[r²SCAN+rVV10] film of fcc Cu(111) on rhombohedral RbErS2(0001): minimum interfacial distance = 3.33 Å, interface dipole potential = 3.00 eV
[r²SCAN+rVV10] Ibam Na3AgO2(001) on Cmc21 Bi2SiO5(100): minimum interfacial distance = 2.10 Å
[r²SCAN+rVV10] film of hexagonal Sr(10-11) on tetragonal Pb2ZrTiO6(110) [perovskite (100)]: minimum interfacial distance = 2.51 Å
[r²SCAN+rVV10] film of cubic MgAg(100) on cubic PbSe(100): minimum interfacial distance = 2.68 Å, interface dipole potential = 0.247 eV